Ba2Mn2TiSi2O9(PO4) [P-1]
functional: r2SCAN+U shifted to the HSE06 gap
static refractive index n(0): 1.90
high-frequency dielectric constant ε_∞: 3.61
refractive index n (λ = 589 nm): 1.78
long-wavelength birefringence: 0.146
birefringence value (Δn) at λ = 589 nm: 0.869
lowest photon energy with direct absorption coefficient α_dir ≥ 1 μm⁻¹: 1.64 eV

NbAgK2S4 [Fddd, No. 70]
functional: r2SCAN+rVV10 shifted to the HSE06 gap
static refractive index n(0): 2.24
high-frequency dielectric constant ε_∞: 5.00
refractive index n (λ = 589 nm): 2.42
long-wavelength birefringence: 0.101
birefringence value (Δn) at λ = 589 nm: 0.103
lowest photon energy with direct absorption coefficient α_dir ≥ 1 μm⁻¹: 2.69 eV